Within PET-OMat-S (machine-learned potential), Fe$_{2}$Mn$_{2}$Ni$_{3}$Pt (C2/m, monoclinic) is found to have a unit-cell volume of 196.9 Å³, a number of formula units Z of 2 and a volume per atom of 12.31 Å³.

Within PET-MAD-S 1.6 (machine-learned potential), AgSbSe2 (R-3m) is found to have a unit-cell volume (hexagonal axes, 12 atoms) of 286.9 Å³.

BNi$_{3}$ (Pnma, orthorhombic) was studied in r2SCAN, where its unit-cell volume (Z = 4) equals 146.6 Å³ and its volume per atom equals 9.160 Å³.

Within r2SCAN, orthorhombic BaCaZr2O6 (Cmmm) is found to have a unit-cell volume of 282.9 Å³ and a number of formula units Z of 2.

Within PBE, Ca4Bi2PN (Amm2) is found to have a unit-cell volume (Z = 2) of 430.3 Å³ and a volume per atom of 26.89 Å³.

InO$_{32}$P$_{8}$Sb$_{7}$ (Cm, monoclinic) was studied in rev-vdW-DF2, where its unit-cell volume (96 atoms) equals 1299 Å³.

Within PBEsol, Co$_{4}$FeNi$_{12}$Pt (P-1, triclinic) is found to have a unit-cell volume (Z = 1) of 193.4 Å³ and a volume per atom of 10.75 Å³.

Within OFR2, Rh$_{3}$Ru (Pm-3m, cubic) is found to have a unit-cell volume (Z = 1) of 54.06 Å³ and a volume per atom of 13.51 Å³.

La$_{3}$LuO$_{9}$Sc$_{2}$ (P3m1, trigonal) was studied in HSE06, where its unit-cell volume (Z = 1) equals 210.1 Å³ and its volume per atom equals 14.01 Å³.

wurtsalt ZnZrN2 (P3m1) was studied in PET-OMAD-S (machine-learned potential), where its unit-cell volume (Z = 1) equals 48.18 Å³.

Within r2SCAN, Se (Pm-3m, cubic) is found to have a unit-cell volume of 22.23 Å³ and a number of atoms in the cell of 1.

O$_{8}$P$_{2}$W (C2/m, monoclinic) was studied in r2SCAN+rVV10, where its unit-cell volume (Z = 4) equals 533.7 Å³.